First-principles data

melt-quenched amorphous Nb2O5, point defect Sb_Nb, arithmetic mean over sites
functional: DFT-HSE06
remark: this method missed its lab check; a learned potential made the glass
vertical level above valence band (charge -1 to 0): 2.09 eV
vertical level below conduction band (charge -1 to 0): 2.23 eV
vertical level above valence band (charge -1 to -2): 4.01 eV
vertical level below conduction band (charge -1 to -2): 0.30 eV
vertical level above valence band (charge -2 to -1): 1.03 eV
vertical level below conduction band (charge -2 to -1): 3.30 eV